{"formula": "Ag2Sc2GeO6", "sg": "C2/m", "xc": "r²SCAN", "electrons per atom (filled shells, Ge 4p)": 0.9, "band centre from the valence band top (filled shells, Ge 4p) [eV]": -5.41, "electrons per atom (filled shells, O 2p)": 5.0, "band centre from the valence band top (filled shells, O 2p) [eV]": -3.39}
{"formula": "FrIrCl6", "sg": "R-3m", "xc": "r²SCAN+rVV10", "electrons per atom (filled shells, Ir 5d)": 6.9, "band centre from the Fermi level (filled shells, Ir 5d) [eV]": -3.88, "electrons per atom (filled shells, Cl 3p)": 5.3, "band centre from the Fermi level (filled shells, Cl 3p) [eV]": -2.28}
{"formula": "Ni3IrGe4", "sg": "Pm", "xc": "r²SCAN", "electrons per atom (filled shells, Ge 4p)": 2.8, "band centre from the Fermi level (filled shells, Ge 4p) [eV]": -4.15}
{"formula": "SrPd2S3", "sg": "P41212", "xc": "r²SCAN", "electrons per atom (filled shells, Pd 4d)": 8.9, "band centre from the valence band top (filled shells, Pd 4d) [eV]": -2.54, "electrons per atom (filled shells, S 3p)": 4.8, "band centre from the valence band top (filled shells, S 3p) [eV]": -2.79}
{"formula": "LaIrCuGa5", "sg": "Imm2", "xc": "r²SCAN", "electrons per atom (filled shells, Cu 3d)": 9.6, "band centre from the Fermi level (filled shells, Cu 3d) [eV]": -3.97, "electrons per atom (filled shells, Ga 4s)": 1.1, "band centre from the Fermi level (filled shells, Ga 4s) [eV]": -6.79, "electrons per atom (filled shells, Ga 4p)": 2.1, "band centre from the Fermi level (filled shells, Ga 4p) [eV]": -3.88}
{"formula": "ErAgSe2", "sg": "P212121", "xc": "r²SCAN", "electrons per atom (filled shells, Ag 4d)": 9.8, "band centre from the valence band top (filled shells, Ag 4d) [eV]": -3.60, "electrons per atom (filled shells, Er 5d)": 1.8, "electrons per atom (filled shells, Se 4p)": 4.8, "band centre from the valence band top (filled shells, Se 4p) [eV]": -2.75}
{"formula": "Y3In3UTe8", "sg": "R-3m", "xc": "r²SCAN+rVV10", "electrons per atom (filled shells, Y 4d)": 1.9, "electrons per atom (filled shells, In 5s)": 1.9, "band centre from the valence band top (filled shells, In 5s) [eV]": -3.61, "electrons per atom (filled shells, In 5p)": 1.1, "electrons per atom (filled shells, U 6d)": 2.4, "electrons per atom (filled shells, U 5f)": 2.9}
{"formula": "Y4PtAuSe2", "sg": "P2/m", "xc": "r²SCAN+rVV10", "electrons per atom (filled shells, Y 4d)": 2.0, "band centre from the Fermi level (filled shells, Y 4d) [eV]": -2.88, "electrons per atom (filled shells, Pt 5d)": 9.0, "band centre from the Fermi level (filled shells, Pt 5d) [eV]": -3.52, "electrons per atom (filled shells, Au 5d)": 9.5, "band centre from the Fermi level (filled shells, Au 5d) [eV]": -5.32}
{"formula": "Ti6Ge2As", "sg": "P-62m", "xc": "r²SCAN", "electrons per atom (filled shells, As 4s)": 1.5, "band centre from the Fermi level (filled shells, As 4s) [eV]": -12.40, "electrons per atom (filled shells, As 4p)": 3.8, "band centre from the Fermi level (filled shells, As 4p) [eV]": -4.50}
{"formula": "LiSrLa3MnO8", "sg": "Amm2", "xc": "r²SCAN+U", "electrons per atom (filled shells, La 5d)": 1.2, "band centre from the valence band top (filled shells, La 5d) [eV]": -2.30, "electrons per atom (filled shells, La 4f)": 0.2, "band centre from the valence band top (filled shells, La 4f) [eV]": -1.47, "electrons per atom (filled shells, Mn 3d)": 4.8, "band centre from the valence band top (filled shells, Mn 3d) [eV]": -3.73}
{"formula": "SrAu11Ge", "sg": "C2/m", "xc": "r²SCAN", "electrons per atom (filled shells, Au 5d)": 9.8, "band centre from the Fermi level (filled shells, Au 5d) [eV]": -4.48, "electrons per atom (filled shells, Ge 4s)": 1.7, "band centre from the Fermi level (filled shells, Ge 4s) [eV]": -9.05, "electrons per atom (filled shells, Ge 4p)": 3.1, "band centre from the Fermi level (filled shells, Ge 4p) [eV]": -4.32}
{"formula": "Fr4PoSe", "sg": "P4/mmm", "xc": "r²SCAN+rVV10", "electrons per atom (filled shells, Po 6p)": 5.3, "band centre from the valence band top (filled shells, Po 6p) [eV]": -0.34, "electrons per atom (filled shells, Se 4p)": 5.4, "band centre from the valence band top (filled shells, Se 4p) [eV]": -0.39}
{"formula": "La5Mg8Si8", "sg": "C2/m", "xc": "r²SCAN", "electrons per atom (filled shells, La 5d)": 2.3, "band centre from the Fermi level (filled shells, La 5d) [eV]": -2.65, "electrons per atom (filled shells, La 4f)": 0.2, "band centre from the Fermi level (filled shells, La 4f) [eV]": -1.76, "electrons per atom (filled shells, Si 3p)": 3.7, "band centre from the Fermi level (filled shells, Si 3p) [eV]": -2.36}
{"formula": "Ba2PdPt3In4", "sg": "P-4m2", "xc": "r²SCAN", "electrons per atom (filled shells, Ba 5p)": 5.9, "band centre from the Fermi level (filled shells, Ba 5p) [eV]": -13.57, "electrons per atom (filled shells, Pd 4d)": 9.5, "band centre from the Fermi level (filled shells, Pd 4d) [eV]": -2.85, "electrons per atom (filled shells, Pt 5d)": 9.2, "band centre from the Fermi level (filled shells, Pt 5d) [eV]": -2.96}
{"formula": "C16H18Cu4I4N6", "sg": "P-1", "xc": "r²SCAN+rVV10", "electrons per atom (filled shells, Cu 3d)": 9.8, "band centre from the valence band top (filled shells, Cu 3d) [eV]": -1.23, "electrons per atom (filled shells, C 2p)": 2.6, "band centre from the valence band top (filled shells, C 2p) [eV]": -6.44, "electrons per atom (filled shells, N 2p)": 3.3, "band centre from the valence band top (filled shells, N 2p) [eV]": -5.82}
{"formula": "U4C2N", "sg": "R-3m", "xc": "r²SCAN", "electrons per atom (filled shells, N 2p)": 3.8, "band centre from the Fermi level (filled shells, N 2p) [eV]": -3.73}